First-principles data

GGA-PBEsol gives Hf3NbO8 (Pmm2) a cell volume V (Z = 1) of 128.1 Å³.
GGA-PBEsol predicts that Ga5N2P2As (I-4m2) has a unit cell volume of 333.3 Å³ and a number of atoms in the cell of 20.
r2SCAN meta-GGA predicts that LiInSe2 (lithium indium diselenide) (P-4m2) has a unit cell volume of 104.3 Å³, a number of atoms in the cell of 4 and a volume per atom of 26.07 Å³.
r2SCAN meta-GGA predicts that KBrF2 (P63/mmc) has a unit cell volume (8 atoms) of 190.9 Å³.